Calculated properties

| Crystal | Space group | System | Theory | Remark | Result | experiment |
|---|---|---|---|---|---|---|
| TlSe-type thallium indium selenide | - | - | DFT-HSE06 | - | calculated band gap E_g 1.24 eV | band gap = 1.1 eV |
| MnCuGe | P63mc | - | DFT-r2SCAN | - | calculated density 7.20 g/cm³; cohesive energy of the solid 3.75 eV per atom; DOS at E_F 0.28 per eV per atom | - |
| lanthanum monotelluride | P63/mmc | - | DFT-PBEsol | - | lowest optical phonon frequency at Γ (imaginary shown as negative) 95.62 cm-1 | - |
| thallium-doped SnO with a dopant concentration of 10^18.3 cm⁻³, grown at 610 °C and anion share 1 | - | - | HSE (33% exact exchange) defect energies in mass action | - | log₁₀ of the valence-band hole concentration in cm⁻³ 18.23; log₁₀(compensating charge density/cm⁻³) 14.12; log₁₀ of the solute saturation concentration in cm⁻³ 19.22; dopant supersaturation -0.211 eV | - |
| Al3Cu | I4/mmm | - | DFT-PBEsol | - | phonon-limited in-plane resistivity ρ_ab at 300 K 4.614 μΩ·cm; c-axis resistivity due to electron-phonon scattering at 300 K 5.270 μΩ·cm; electron-phonon coupling parameter 0.436; mean free path of electrons at 300 K 13.26 nm | - |
| AlB2-type NbB2 | P6/mmm | -0.5% uniaxial strain along [0001] | DFT-PBEsol | - | V/N 9.1 Å3/atom | - |
| FeZrO3 | R-3 | - | r2SCAN+rVV10 | - | maximum atomic magnetic moment μ_max 3.48 Bohr magnetons; net magnetization 0.80 T; energy of the lowest non-ferromagnetic order relative to the ferromagnetic state 7 meV per magnetic atom | - |
| tetragonal PbTiO3 | P4mm | - | DFT-PBEsol | doubtful | static ε_r 77.6 | static permittivity = 203 (eps33, constant stress, poled) |